At the derived from AMSET without the carriers' screening of phonons (r2SCAN's bands fitted to HSE06's, with spin-orbit coupling), and from the phonons' Boltzmann equation (r2SCAN+rVV10) level, Sr<sub>4</sub>SnN<sub>4</sub> (P-1) shows a p-type zT_max at 600 K with κ<sub>lat</sub> extrapolated from 300 K of 0.102.
According to derived from AMSET without the carriers' screening of phonons (r2SCAN's bands fitted to HSE06's, with spin-orbit coupling), and from the phonons' Boltzmann equation (r2SCAN+rVV10), Sb<sub>2</sub>Te<sub>3</sub> (P6<sub>3</sub>mc) (temperature: 600, bands: hse06, carriers: holes, doping: 19) has a p-type zT_max at 600 K with κ<sub>lat</sub> extrapolated from 300 K of 0.28.
According to derived from AMSET without the carriers' screening of phonons (r2SCAN's bands fitted to HSE06's, with spin-orbit coupling), and from the phonons' Boltzmann equation (r2SCAN), NaInS<sub>2</sub> (R-3m) has a p-type zT_max at 600 K with κ<sub>lat</sub> extrapolated from 300 K of 0.432.